DFT results

NaSmCoWO6 (P21), at 600 K by r2SCAN+U -> third- to second-order force ratio F3/F2 in percent at classical thermal displacements 23, 4ph percentage of the scattering rate of heat-carrying modes 9, percentage of lattice thermal conductivity from wave-like tunnelling 30
monoclinic B2 Ba1 S4 (Cc), at a temperature of 600 K by r²SCAN -> third- to second-order force ratio F3/F2 in percent at classical thermal displacements 20, 4ph percentage of the scattering rate of heat-carrying modes 23, percentage of lattice thermal conductivity from wave-like tunnelling 25
triclinic C6 Ca3 Fe2 Mg1 O18 (P-1), at a temperature of 300 K by r2SCAN+U -> third- to second-order force ratio F3/F2 in percent at classical thermal displacements 13, 4ph percentage of the scattering rate of heat-carrying modes 13
triclinic K2MgMo2O8·2H2O (P-1), at a temperature of 300 K by r²SCAN -> third- to second-order force ratio F3/F2 in percent at classical thermal displacements 17
wesselsite (SrCuSi4O10), at a temperature of 300 K by r²SCAN -> third- to second-order force ratio F3/F2 in percent at classical thermal displacements 13
ilmenite-type CoMnO3, at a temperature of 600 K by r2SCAN+U -> third- to second-order force ratio F3/F2 in percent at classical thermal displacements 19, 4ph percentage of the scattering rate of heat-carrying modes 10, percentage of lattice thermal conductivity from wave-like tunnelling 5
cubic Al5 S12 Y3 (Ia-3d), at a temperature of 600 K by r²SCAN -> third- to second-order force ratio F3/F2 in percent at classical thermal displacements 24, 4ph percentage of the scattering rate of heat-carrying modes 6, percentage of lattice thermal conductivity from wave-like tunnelling 42
LaFeAsO (P4/nmm), at 300 K by r²SCAN -> third- to second-order force ratio F3/F2 in percent at classical thermal displacements 17, 4ph percentage of the scattering rate of heat-carrying modes 13, percentage of lattice thermal conductivity from wave-like tunnelling 1
monoclinic Ag1 Au1 S4 (P2/c), at a temperature of 300 K by r²SCAN -> third- to second-order force ratio F3/F2 in percent at classical thermal displacements 18, 4ph percentage of the scattering rate of heat-carrying modes 16, percentage of lattice thermal conductivity from wave-like tunnelling 6
tetragonal Ca1 Co1 F6 Ni1 (P42nm), at a temperature of 300 K by r2SCAN+U -> third- to second-order force ratio F3/F2 in percent at classical thermal displacements 23, 4ph percentage of the scattering rate of heat-carrying modes 21, percentage of lattice thermal conductivity from wave-like tunnelling 18
orthorhombic perovskite PrGaO3, at a temperature of 300 K by r²SCAN -> third- to second-order force ratio F3/F2 in percent at classical thermal displacements 14, 4ph percentage of the scattering rate of heat-carrying modes 5, percentage of lattice thermal conductivity from wave-like tunnelling 9
PtVO4 (I41md), at 600 K by r²SCAN -> third- to second-order force ratio F3/F2 in percent at classical thermal displacements 17, 4ph percentage of the scattering rate of heat-carrying modes 8, percentage of lattice thermal conductivity from wave-like tunnelling 6